Simulation summary

compound	space group	system	theory	remark	result
ZrTaRu2	P4/mmm	-	PBEsol+DMFT	-	coefficient of the T-linear term in the electronic heat capacity 7.952 mJ/(mol K²)
BFe4La	P6/mmm	-	r²SCAN	-	energy above the convex hull 105 meV/atom; E_coh 4.82 eV atom⁻¹; total density of states (TDOS) at EF 0.59 per eV per atom; γ_band 8.34 mJ/(mol K²); theoretical density 7.35 g cm⁻³
CuIrRu	P4/nmm	-	PBEsol+DMFT	-	coefficient of the T-linear term in the electronic heat capacity 6.345 mJ/(mol K²)
Ni10HgAu	C2/m	+6.75% shear strain between [010] and [100]	PBEsol+DMFT	-	coefficient of the T-linear term in the electronic heat capacity 228.2 mJ/(mol K²)
PSi3V12	Pmmm	-	r²SCAN	-	energy above the convex hull 5 meV/atom; E_coh 5.15 eV atom⁻¹; total density of states (TDOS) at EF 1.20 per eV per atom; γ_band 45.1 mJ/(mol K²); theoretical density 5.97 g cm⁻³
glassy Al2O3-HfO2 (41.8 mol% Al2O3, balance HfO2)	-	-	r²SCAN+rVV10	a learned potential made the glass	vibrational contribution to the entropy at room temperature 1.94 k_B per atom; ZPE 80.6 meV/atom
Ba6Au2TlI3	C2/m	-	r²SCAN+rVV10	-	energy above the convex hull 30 meV/atom; E_coh 3.45 eV atom⁻¹; total density of states (TDOS) at EF 0.45 per eV per atom; γ_band 12.6 mJ/(mol K²); theoretical density 5.94 g cm⁻³; heat of formation with spin-orbit effects included -1.152 eV atom⁻¹
Al2CuIr2MnZr2	P-4m2	-	r²SCAN	-	energy above the convex hull 76 meV/atom; E_coh 5.71 eV atom⁻¹; total density of states (TDOS) at EF 0.48 per eV per atom; γ_band 9.12 mJ/(mol K²); theoretical density 9.74 g cm⁻³; heat of formation with spin-orbit effects included -0.709 eV atom⁻¹
Al2Fe5Ga	I4/mmm	-	r²SCAN	-	energy above the convex hull 92 meV/atom; E_coh 4.28 eV atom⁻¹; total density of states (TDOS) at EF 0.70 per eV per atom; γ_band 13.12 mJ/(mol K²); theoretical density 6.67 g cm⁻³
H3Pu2Se	P6_3/mmc	-	r²SCAN	-	energy above the convex hull 0.0 meV/atom; E_coh 3.72 eV atom⁻¹; total density of states (TDOS) at EF 0.71 per eV per atom; γ_band 10.02 mJ/(mol K²); theoretical density 10.52 g cm⁻³; heat of formation with spin-orbit effects included -1.022 eV atom⁻¹
AgAuK2Te2	P-6m2	-	r²SCAN+rVV10	-	energy above the convex hull 2 meV/atom; E_coh 3.04 eV atom⁻¹; total density of states (TDOS) at EF 0.013 per eV per atom; γ_band 0.18 mJ/(mol K²); theoretical density 5.79 g cm⁻³; heat of formation with spin-orbit effects included -0.724 eV atom⁻¹
HfMnV	Imma	-	r²SCAN	-	energy above the convex hull 0.0 meV/atom; E_coh 4.94 eV atom⁻¹; total density of states (TDOS) at EF 0.40 per eV per atom; γ_band 2.82 mJ/(mol K²); theoretical density 9.84 g cm⁻³; heat of formation with spin-orbit effects included -0.192 eV atom⁻¹
glassy Al0.95La0.05O1.5	-	-	r²SCAN+rVV10	a learned potential made the glass	vibrational contribution to the entropy at room temperature 1.62 k_B per atom; ZPE 89.4 meV/atom
MoP2	Cmc21	-	PBEsol+DMFT	-	coefficient of the T-linear term in the electronic heat capacity 1.419 mJ/(mol K²)
Pb3S2Se	P-3m1	-	r²SCAN	-	lowest zone-center optical phonon frequency (negative if imaginary) 35.87 1/cm; orientation-averaged linear thermal expansion coefficient αL(300 K) 24.89 ×10⁻⁶ K⁻¹; linear thermal expansivity normal to the c-axis at room temperature 25.46 ×10⁻⁶ K⁻¹; linear thermal expansion coefficient parallel to the c axis at room temperature 23.75 ×10⁻⁶ K⁻¹; Grüneisen parameter at room temperature 2.847; CP(T = 300 K) 155.40 J/(mol K)
rhombohedral CoF6Zr	-	-	r²SCAN+U	-	constant-volume heat capacity at 50 K 39.2 J/(mol K); constant-volume heat capacity at 100 K 91.2 J/(mol K); constant-volume heat capacity at 200 K 145.6 J/(mol K); constant-volume heat capacity at 298 K 168.8 J/(mol K); constant-volume heat capacity at 600 K 190.4 J/(mol K); constant-volume heat capacity at 1000 K 196.0 J/(mol K)
stannite CdCu2SiTe4	I-42m	-	r²SCAN+rVV10, harmonic, at constant volume	-	r²SCAN-calculated harmonic lattice heat capacity Cv at 298 K 189.6 J/(mol K)
Nb6O	C2/m	-	r²SCAN	-	energy above the convex hull 12 meV/atom; E_coh 6.54 eV atom⁻¹; total density of states (TDOS) at EF 0.62 per eV per atom; γ_band 10.15 mJ/(mol K²); theoretical density 8.28 g cm⁻³
ZrAgZn10	Pmmm	-	r²SCAN	-	energy above the convex hull 78 meV/atom; E_coh 2.02 eV atom⁻¹; total density of states (TDOS) at EF 0.23 per eV per atom; γ_band 6.6 mJ/(mol K²); theoretical density 7.63 g cm⁻³
Ag4Cu3	I4mm	-	r²SCAN	-	energy above the convex hull 82 meV/atom; E_coh 3.23 eV atom⁻¹; total density of states (TDOS) at EF 0.27 per eV per atom; γ_band 4.55 mJ/(mol K²); theoretical density 9.97 g cm⁻³
Ba8Sb6Sr	R-3	-	r²SCAN+rVV10	-	constant-volume heat capacity at 50 K 244 J/(mol K); constant-volume heat capacity at 100 K 333 J/(mol K); constant-volume heat capacity at 200 K 363 J/(mol K); constant-volume heat capacity at 298 K 369 J/(mol K); constant-volume heat capacity at 600 K 374 J/(mol K); constant-volume heat capacity at 1000 K 374 J/(mol K)
Al7BN8	Cm	-	r²SCAN	-	phonon entropy at 50 K 2 J/(mol K); phonon entropy at 100 K 14 J/(mol K); phonon entropy at 200 K 77 J/(mol K); phonon entropy at 298 K 152 J/(mol K); phonon entropy at 600 K 357 J/(mol K); phonon entropy at 1000 K 542 J/(mol K)
L12 NbRu3	-	+2.4% uniaxial strain along [110]	PBEsol+DMFT	-	coefficient of the T-linear term in the electronic heat capacity 12.896 mJ/(mol K²)
As2Ga2Sr	P2/m	-	r²SCAN, harmonic	-	first phonon band gap edge ratio from r2SCAN (upper/lower, 1 when there is no gap) 1.04; phonon zero-point energy computed with the r2SCAN functional 27.7 meV/atom; lattice vibrational entropy (r2SCAN, T = 298 K) 181.0 J/(mol K)